| Formula | Symmetry | Method | Result |
|---|---|---|---|
| Pt7Rh2Te8 | R-3m | r2SCAN+rVV10 | volume of the unit cell (hexagonal axes) 1133 Å³; number of formula units Z 3 |
| ordered Ga<sub>0.25</sub>Al<sub>0.75</sub>N | No. 8 | PET-OMat-S (machine-learned potential) | cell volume V 174.5 Å³; number of atoms in the cell 16 |